{"compound": "TiAl (101)/BaMg2Bi2 (0001)", "method": "r²SCAN+rVV10", "minimum interfacial distance [Å]": 2.77, "interface dipole Δ [eV]": 1.08}